First-principles data

Calculations on F10 Na1 Sb3 (P63) with r2SCAN (remark: signs depend on the cell's orientation) yield an ionic contribution to the Pockels coefficient r33 of -3.41 pm/V, an ionic contribution to the Pockels coefficient r51 of -2.26 pm/V, an ionic contribution to the Pockels coefficient r41 of 1.14 pm/V and an ionic contribution to the Pockels coefficient r13 of 0.15 pm/V.